Computed values

Q: What does r2SCAN+rVV10 give for Br7Nb3Se in P3m1, no. 156 (600 K)?
A: The third- to second-order force ratio F3/F2 in percent at classical thermal displacements is 22, the four-phonon scattering as a percentage of all scattering of heat-carrying phonons is 8 and the tunnelling contribution as a percentage of thermal conductivity is 6.

Q: What does HSE06+BSE give for O3TiZn in Pnma, no. 62 (keeping the ZnZrO3 lattice)?
A: The exciton binding energy (lowest direct state) is 0.420 eV and the 589 nm refractive index with excitonic contributions included is 2.643.

Q: What does r2SCAN+rVV10 give for Al3NbO6 in P63/mmc, no. 194?
A: The net magnetic moment μ is 0.00 Bohr magnetons per atom.

Q: What does r2SCAN+U give for Ni3B7O13I in R3c?
A: The modulus of rigidity is 107 GPa and the Young's modulus of elasticity is 259 GPa.

Q: What does DFT (r2SCAN) give for ThCr2Si2-type As2BaNi2?
A: The B0 is 70 GPa.

Q: What does GW (G0W0@r2SCAN) give for LaZrTaO6 in P-31c (on the lattice of LaTiTaO6)?
A: The calculated energy gap is 6.22 eV.

Task: estimate the DFT (r2SCAN) result for HfTa4Mn5 in P4/mmm.
Answer: single-crystal elastic constant C11 467 GPa, single-crystal elastic constant C12 120 GPa, single-crystal elastic constant C13 120 GPa, single-crystal elastic constant C33 457 GPa, single-crystal elastic constant C44 88.0 GPa and single-crystal elastic constant C66 90.5 GPa

Task: estimate the DFT (r2SCAN) result for Al2Pt4Y3 in C2/m, no. 12.
Answer: resistivity–mean free path product along the worst axis 27.8 ×10⁻¹⁶ Ω m²

Task: estimate the DFT (r2SCAN) result for CaPtZn in P-62m, no. 189.
Answer: small-sphere absorption in water over the 400–700 nm range 24 μm²/μm³ and small-sphere absorption in water over the 700–1350 nm range 4.8 μm²/μm³

Q: What does hybrid DFT (HSE06) give for MgCdMn2Te4 in R3m (remark: not the ground state)?
A: The B0 is 39 GPa.

Task: estimate the DFT (r2SCAN) result for Al migration by the vacancy mechanism in Au in Fm-3m (fcc, on Au's site, paired with a vacancy of Au).
Answer: Em (3D) 0.32 eV, peak energy of the highest guest-atom jump 0.32 eV, diffusivity activation energy EA 0.68 eV, vacancy formation energy E_f 0.46 eV and impurity-vacancy binding energy (positive for attraction) 0.11 eV
Experiment gives Au (Fm-3m) an activation energy of diffusion of 1.4 eV (for Al).

Q: What does r2SCAN+rVV10 give for Br2Cd in R-3m, no. 166?
A: The Cd 4d electron count per atom (filled states) is 10, the centre of gravity of the occupied Cd 4d states with respect to the top of the valence band is -6.94 eV, the Br 4p electron count per atom (filled states) is 5.6 and the centre of gravity of the occupied Br 4p states with respect to the top of the valence band is -1.37 eV.

Q: What does DFT (r2SCAN) give for Ba5Mg4Zn4 in I4/m, no. 87?
A: The mean Ba Bader volume is 36.1 Å³, the mean Mg Bader volume is 16.0 Å³ and the mean Zn Bader volume is 44.5 Å³.

Q: What does r2SCAN+rVV10 give for NbMoS4 in Amm2?
A: The N(E) within ~0.2 eV of EF is 0.443 states/eV per atom.

Task: estimate the r2SCAN+U result for Ti4V2O9 in Cc.
Answer: net magnetic moment μ 0.00 Bohr magnetons per atom

Q: What does r2SCAN+SOC give for GaMg2Ge in R3m?
A: The N(E) within ~0.2 eV of EF is 0.359 states/eV per atom and the average Fermi velocity is 8.340 10⁵ m/s.

Q: What does r2SCAN+rVV10 give for Ti4SnTe8 in F-43m?
A: The abs(m_spin) on Ti (SOC) is 0.80 Bohr magnetons.

Task: estimate the DFT (r2SCAN) result for P2SnZn in Cm, no. 8.
Answer: ρ 4.51 g cm⁻³, ΔE vs. competing phases 25 meV/atom and cohesive energy per atom 3.13 eV atom⁻¹
When P2SnZn (chalcopyrite, I-42d) is measured, the density is 4.52 g/cm³ (298 K, X-ray).

Q: What does MACE-MPA-0 (machine-learned potential) give for Nb3Rh in Pm-3n, no. 223 (+2% isotropic strain within the (111) plane)?
A: The lowest zone-centre optic mode frequency (negative when imaginary) is 97.60 cm-1.

Task: estimate the r2SCAN+rVV10 result for Bi2TeSe2 in Immm.
Answer: bulk/shear modulus ratio 1.72, longitudinal elastic wave velocity (vl) 2.70 km/s, shear wave velocity 1.54 km/s, average acoustic velocity 1.71 km/s, Debye temp. 158 K and minimum lattice contribution to the thermal conductivity 0.31 W/m-K

Task: estimate the DFT (r2SCAN) result for PtP2O7 in P21/c (at 600 K).
Answer: third- to second-order force ratio F3/F2 in percent at classical thermal displacements 18, four-phonon scattering as a percentage of all scattering of heat-carrying phonons 27 and tunnelling contribution as a percentage of thermal conductivity 17

Q: What does TASK give for Al2BGaP4 in Pmm2, no. 25?
A: The calculated energy gap is 1.66 eV.

Task: estimate the hybrid DFT (HSE06) result for KNbI3Cl3 in R3m.
Answer: calculated minimum direct band gap 1.44 eV, calculated Eg^SOC 1.18 eV and calculated minimum direct band gap with spin-orbit coupling 1.18 eV

Task: estimate the r2SCAN+rVV10 result for CsLiAuSb in R3m.
Answer: average Bader charge of Cs 0.73 e, average Bader charge of Li 0.87 e, average Bader charge of Au -0.92 e and average Bader charge of Sb -0.68 e